First-principles data

| compound | symmetry | case | method | remark | result |
|---|---|---|---|---|---|
| tetragonal Ga5RuCo4 | P4/mmm | - | DFT-r2SCAN | - | Ga 4p orbital occupancy per atom 2.3; centroid of the occupied Ga 4p PDOS (E_F = 0) -4.61 eV |
| rhombohedral NbHf3C2N2 | R-3m | - | DFT-r2SCAN | - | Hf–C nearest-neighbor distance 2.24 Å; Hf–N nearest-neighbor distance 2.26 Å; Nb–C nearest-neighbor distance 2.27 Å |
| double perovskite OsLa2NaO6 | - | (010) surface plane, terminated by O over O and La | DFT-r2SCAN | - | Os magnetic moment (topmost sites, within atomic spheres) 1.15 μB |
| trigonal Sr3SeS2 | P-3m1 | temp. 300 K | r2SCAN+rVV10 | - | 50% quantile of the κ_L-weighted phonon frequency distribution for a 100 nm grain size 81 1/cm; 90% quantile of the κ_L-weighted phonon frequency distribution for a 100 nm grain size 132 1/cm |
| La4Ir2Br | R-3m | - | r2SCAN+rVV10 | - | abs. cross section per particle volume (small sphere in water, 400–700 nm) 17 μm²/μm³; abs. cross section per particle volume (small sphere in water, 700–1350 nm) 7.6 μm²/μm³ |
| orthorhombic potassium difluorodioxoiodate (KIO2F2) | Pca2_1 | - | DFT-r2SCAN | - | maximum thickness-shear-mode (TSM) coupling coefficient k² 5.8 %; largest effective transverse piezoelectric coefficient of a clamped film 0.21 C/m2; largest energy harvesting figure of merit e_31,f²/ε 0.77 GPa |
| triclinic WSrN3 | P1 | - | HSE06 with spin–orbit coupling | - | intrinsic S(900 K) along the σ_max axis -710 μV K⁻¹; thermopower S at 900 K (undoped, direction of second-highest electrical conductivity) 83 μV K⁻¹; Seebeck coeff. (intrinsic, 3rd most conductive direction, 900 K) 758 μV K⁻¹ |
| monoclinic CH10Cl3MnNO2 | P2_1/c | - | r2SCAN+U+rVV10 | - | ΔE_hull 24 meV per atom; theoretical density 1.94 g cm⁻³ |
| orthorhombic ZrSiTe4 | Cmc2_1 | temp. 300 K | r2SCAN+rVV10 | - | κ_ph 4.3 W/m·K; κ_L (isotopically pure) 4.4 W/m·K; lattice thermal conductivity κ_L for 100 nm grains 2.6 W/m·K; phononic thermal diffusivity 3.2 mm²/s; volumetric specific heat at constant volume 1.34 MJ/(m³ K); heat-capacity-weighted anharmonic linewidth-to-frequency ratio in percent 1.3 |
| cubic MgLi3O | Pm-3m | - | HSEsol+SOC | without LO-TO splitting | highest-frequency Γ mode without LO–TO splitting 428 1/cm |
| Ca5Al2Sb6 | Pbam | Te on Sb's site, site 4h at 0.16 0.09 0.5 | r2SCAN+rVV10 with HSE06 band edges | further charges may be stable | number of unpaired electrons in the +1 charge state 0.00; number of unpaired electrons in the 0 charge state 1 |
| rhombohedral Sc8CSe3S4 | R-3m | - | DFT-r2SCAN | - | shear modulus μ 65.8 GPa; elastic modulus (E) 162 GPa; Poisson ratio (ν) 0.23; theoretical density 4.21 g cm⁻³; bulk modulus 101 GPa; Ranganathan–Ostoja-Starzewski anisotropy index 0.31 |
| rhombohedral AlZnPTe | R3m | - | DFT-PBEsol | - | lowest zone-center optical phonon frequency (negative if imaginary) 66.06 1/cm |
| CaZrV2O8 | I-4m2 | - | SevenNet-l3i5 (machine-learned potential) | - | volume 13.2 A^3/atom |
| monoclinic Zn11PdZr | C2/m | - | DFT-r2SCAN | - | ε″ (interband, 0.5 eV) 74; ε″ (interband, 0.75 eV) 65; ε″ (interband, 1 eV) 43; ε″ (interband, 1.25 eV) 31; ε″ (interband, 1.5 eV) 23; ε″ (interband, 2 eV) 20 |
| orthorhombic Ga2Na2GeS6 | Fdd2 | - | DFT-PBEsol | - | ΔH_f -0.82 eV/atom |